First-principles data

When Lu2ZnSi2 (Immm) is calculated with DFT-PBEsol, the bulk modulus is 98 GPa.